Simulation summary

Calculations on orthorhombic La2CoO4 with r2SCAN yield a net moment of 0.00 μB/formula unit.
Calculations on the cesium vanadium fluoride CsVF3 in R-3m with r2SCAN+rVV10 yield a magnetic moment per formula unit of 0.00 μB.
With r2SCAN, we obtain for the copper tin sulfide Cu3SnS4 in P-43m a magnetic moment of 0.00 μB per formula unit.
With r2SCAN+rVV10, we obtain for the samarium nickel antimonide Sm3Ni6Sb5 in Pmmn (remark: 4f moments left out) a magnetic moment of 0.00 μB/formula unit.
With PBE, we obtain for Ge4Te2SeS in P1 a net magnetic moment of 0.00 μB per formula unit.
Calculations on Sb4Se3 in R-3m with r2SCAN+rVV10 yield a net moment of 0.00 μB/formula unit.
With r2SCAN, we obtain for CrSnNbO6 in R3 (remark: another spin order may be lower) a magnetic moment of 1.00 μB per formula unit.
Calculations on intermetallic TaTc in Pm-3m with r2SCAN+rVV10 yield a magnetic moment of 0.00 μB/formula unit.